DFT results

We ran r2SCAN with HSE06 band edges on a Nb_{W} center in rubidium lanthanum tungstate (C2/m) (4h position, fractional coordinates 0, 0.34, 0.5) and found that its zero-phonon line for electron capture in charge state 0 is 3.97 eV, its relaxation energy E_rel (electron capture, initial charge 0) is 1.19 eV, its average phonon energy for electron capture in charge state 0 is 52 meV, its S (Huang–Rhys, lower bound) for e⁻ capture at q = 0 is 22.9, its classical energy barrier to non-radiative electron capture by the defect in charge state 0 is 1.63 eV and its emission peak energy for radiative electron capture in charge state 0 is 2.79 eV.

When Al2BiSb (I-42d) is calculated with r2SCAN+rVV10 and r2SCAN (remark: signs depend on the cell's orientation), the piezoelectric polarisation per unit strain, e14 is 0.15 C m⁻² and the piezoelectric polarisation per unit strain, e36 is 0.15 C m⁻².

We ran r2SCAN, against HSE06's band edges on Mg on Ga's site in GaAl7O12 (R-3) and found that its acceptor level above the VBM is 1.52 eV and its depth of the deepest CTL from the closest band edge is 1.52 eV.

When LiTaRuPb (F-43m) is calculated with PBEsol, the calculated energy band gap is 0.80 eV.

We ran r2SCAN shifted to the HSE06 gap on AgGaO(SeO4) (C2/c) and found that its n(0) is 1.92, its ε∞ is 3.70, its refractive index at 589 nm is 1.97, its zero-frequency electronic birefringence Δn(0) is 0.027, its optical birefringence at 589 nm is 0.026 and its direct absorption onset at α = 1 μm⁻¹ is 3.28 eV.

When Ti2Pd3Cu2 (C2/m) is calculated with r2SCAN, the bare intraband plasma frequency ħω_p is 2.85 eV, the minimum unscreened ħω_p over polarizations is 2.34 eV, the first (lowest) plasmon energy is 10.90 eV, the solar absorptance at zero transmittance is 43 %, the visible transmittance T_vis at a film thickness of 10 nm is 17 % and the hyperbolic bandwidth is 0.00 eV.

We ran PBEsol on AgCoS2 (P63/mmc) and found that its atomic volume is 16.5 Å³ per atom.

We ran r2SCAN shifted to the HSE06 gap on Ag2CdSiO4 (I-4) and found that its calculated optical absorption onset relative to Eg is 1.60 eV, its direct absorption onset at α = 10 μm⁻¹ is 4.08 eV, its absorption coefficient at 589 nm from direct transitions is 0.00 per μm and its η_max of an ideal 0.5 μm thick solar cell (direct transitions only) is 5.0 %.

When ZrPt2O6 (P-31m) is calculated with BLYP, the lowest zone-centre optic mode frequency (negative when imaginary) is 151.8 cm-1.

When Ba2CuO3 (Immm) is calculated with r2SCAN, the me* is 1.20 m0.

We ran r2SCAN on Sc4Ir3Ag (R-3m) and found that its distance between the nearest scandium and iridium atoms is 2.76 Å and its distance between the nearest scandium and silver atoms is 2.84 Å.

We ran r2SCAN with HSE06 band edges on interstitial Sb in Sb2O3 (Pccn) and found that its transition level ε(+3/+1) measured from the VBM is 1.90 eV, its transition level ε(+3/+1) measured down from the CBM is 1.29 eV, its transition level ε(+1/−1) measured from the VBM is 2.19 eV and its transition level ε(+1/−1) measured down from the CBM is 1.00 eV.

When Ba8Ge2Si (C2/m) is calculated with r2SCAN, the compression modulus is 17 GPa.

As measured, Ag (Fm-3m) has a resistivity of 1.59 μΩ cm (bulk). When hcp silver is calculated with r2SCAN, the electrical resistivity at 300 K is 2.0 micro-ohm cm.

When GaAsSSe3 (P1) (at the lattice parameters of InAsSSe3) is calculated with HSE06, the calculated energy band gap is 2.33 eV.

When SnIrSe4 (C2/m) is calculated with r2SCAN+rVV10, the ωp is 2.27 eV, the Fermi-surface rms average of vF is 2.70 ×10⁵ m/s, the interconnect figure of merit ρλ is 29.2 ×10⁻¹⁶ Ω m², the lowest free-carrier plasma energy is 1.61 eV, the largest principal plasma frequency is 3.12 eV and the product of resistivity and electron mean free path along the most favourable axis is 16.4 ×10⁻¹⁶ Ω m².

We ran r2SCAN+D3(BJ) on V2TiWS8 (Pmm2) and found that its calculated energy band gap is 0.00 eV.

When Li3TbBi2S6 (C2/m) is calculated with r2SCAN, the distance between the nearest lithium and sulfur atoms is 2.70 Å, the distance between the nearest terbium and sulfur atoms is 2.76 Å and the distance between the nearest bismuth and sulfur atoms is 2.80 Å.

When amorphous Ti71Al20Nb9 oxide is calculated with r2SCAN+rVV10 (remark: a learned potential made the glass), the Cahill minimum lattice thermal conductivity at 300 K is 1.3 W/(m K), the Cahill-Pohl minimum thermal conductivity at high temperature is 1.5 W/(m K), the longitudinal sound velocity vl is 6.75 km/s and the shear wave speed is 3.60 km/s.

When a H_{i} center in orthorhombic silicon disulfide is calculated with r2SCAN+rVV10 with HSE06 band edges, the zero-phonon line for electron capture in charge state 0 is 2.07 eV and the relaxation energy E_rel (electron capture, initial charge 0) is 2.08 eV.

When CaBi2HfO6 (R3) (-3.6% isotropic strain within the (0001) plane) is calculated with MN15, the atomic volume is 14.1 Å³ per atom.

When MgIn12Sn6 (R-3) is calculated with r2SCAN, the ρλ product along the least favorable axis is 17.4 ×10⁻¹⁶ Ω m².

In the lab, K3Sb (Fm-3m) shows a density of 2.59 g/cm³ (cubic, X-ray density). In the lab, K3Sb (hexagonal DO18, P63/mmc) shows a formation enthalpy of -188 kJ/mol (298 K). When cubic potassium antimonide is calculated with r2SCAN+rVV10, the energy above hull (E_hull) is 0.0 meV per atom, the E_coh is 1.94 eV/atom, the crystal density is 2.70 g/cm3 and the formation energy E_f calculated with spin–orbit coupling (SOC) is -0.549 eV/atom.

We ran r2SCAN on Ta8Au (I4/mmm) and found that its N(EF) including spin-orbit coupling is 0.69 per eV per atom.